Simulation summary

crystal & space group & theory & remark & result \\
\hline
CeIr3 & R-3m & PET-OMat-S (machine-learned potential) & - & conventional cell volume (hexagonal axes, 36 atoms) 650.5 Å³ \\
AgW$_{6}$ & C2/m & r2SCAN & - & conventional cell volume (14 atoms) 224.9 Å³; volume per atom 16.06 Å³ \\
AlAsSeZn & R3m & PBEsol & - & conventional cell volume (hexagonal axes) 270.9 Å³; number of atoms in the cell 12; volume per atom 22.58 Å³ \\
CuIr & P-6m2 & LDA & - & conventional cell volume (2 atoms) 25.40 Å³ \\
Pb$_{2}$SeTe & P$\bar{4}$m2 & PBE+D3(BJ) & - & conventional cell volume 174.1 Å³; number of formula units Z 1; volume per atom 43.53 Å³ \\
In$_{5}$P$_{4}$Sb & I$\bar{4}$ & PBEsol & - & conventional cell volume (20 atoms) 536.6 Å³; volume per atom 26.83 Å³ \\
ScTiCu4In2 & P4/mmm & PET-OMat-S (machine-learned potential) & - & conventional cell volume (8 atoms) 133.5 Å³ \\
Ba$_{2}$Hg$_{5}$In & Pmmn & r2SCAN & - & conventional cell volume 487.4 Å³; number of formula units Z 2; volume per atom 30.46 Å³ \\
Al$_{4}$B$_{2}$N$_{5}$P & P3m1 & BEEF-vdW & - & conventional cell volume 127.5 Å³; number of formula units Z 1 \\
Ba$_{2}$CaPb$_{3}$S$_{6}$ & C2/m & r2SCAN & - & conventional cell volume (Z = 2) 680.3 Å³ \\
CoCu & P-3m1 & PBEsol & - & conventional cell volume 65.05 Å³; number of formula units Z 3 \\
cubic perovskite Cl$_{3}$CsHg & - & MACE-MPA-0 (machine-learned potential) & - & conventional cell volume (5 atoms) 158.0 Å³ \\
Co$_{2}$MoNi$_{7}$W$_{2}$ & C2/m & r2SCAN & - & conventional cell volume (Z = 2) 276.8 Å³ \\
SbTaO4 & Cmc21 & r2SCAN & - & conventional cell volume (24 atoms) 331.9 Å³ \\
AgPt$_{3}$Sn$_{6}$ & I4/mmm & r2SCAN & - & conventional cell volume 867.2 Å³; number of formula units Z 4 \\
BInMnO$_{5}$ & P2$_{1}$/c & r2SCAN+U & - & conventional cell volume (Z = 8) 638.7 Å³ \\
Cs$_{2}$HgI$_{4}$ & P2$_{1}$ & PBE & - & conventional cell volume (14 atoms) 765.5 Å³; volume per atom 54.68 Å³ \\
Ba$_{2}$MnO$_{6}$Ta & Fm$\bar{3}$m & PBEsol & not the ground state & conventional cell volume 520.2 Å³; number of formula units Z 4 \\
InGaN2 & R3m & PET-MAD-S 1.6 (machine-learned potential) & - & conventional cell volume (hexagonal axes) 161.5 Å³; number of formula units Z 3 \\
BeCs$_{2}$GeTe$_{4}$ & Fddd & r2SCAN+rVV10 & - & conventional cell volume 2469 Å³; number of formula units Z 8; volume per atom 38.58 Å³ \\
Cd4ZnS5 & I-4m2 & r2SCAN+rVV10 & - & conventional cell volume (20 atoms) 475.8 Å³ \\
AsIn$_{4}$N$_{3}$ & P3m1 & PET-OMat-S (machine-learned potential) & - & conventional cell volume 151.0 Å³; number of formula units Z 1 \\
Cu3ZrF13 & Cm & r2SCAN & - & conventional cell volume 928.2 Å³; number of formula units Z 4; volume per atom 13.65 Å³ \\
In$_{4}$SmTe$_{5}$ & R$\bar{3}$m & r2SCAN & - & conventional cell volume (hexagonal axes, Z = 3) 978.3 Å³; volume per atom 32.61 Å³ \\
LiNbO$_{3}$ & C2/c & r2SCAN & - & conventional cell volume 478.3 Å³; number of atoms in the cell 40 \\
F$_{6}$GeSr & P312 & r2SCAN & - & conventional cell volume 122.3 Å³; number of atoms in the cell 8; volume per atom 15.29 Å³ \\
B$_{7}$C$_{32}$Cu$_{8}$N$_{32}$Pt & P$\bar{4}$2m & r2SCAN & - & conventional cell volume 1267 Å³; number of formula units Z 1 \\
C$_{3}$NbTi$_{3}$ & Cmcm & SOGGA & - & conventional cell volume 317.4 Å³; number of atoms in the cell 28 \\
BaGa$_{12}$O$_{19}$ & P6$_{3}$mc & HSE06 & - & conventional cell volume (64 atoms) 672.6 Å³ \\
F$_{6}$K$_{3}$Zn & P$\bar{1}$ & PBEsol & - & conventional cell volume (Z = 1) 163.4 Å³; volume per atom 16.34 Å³ \\
BiCaNa & F$\bar{4}$3m & r2SCAN & - & conventional cell volume (Z = 4) 419.3 Å³; volume per atom 34.94 Å³ \\
brookite O$_{2}$Ti & - & Buckingham (force field) & - & conventional cell volume 253.7 Å³; number of formula units Z 8 \\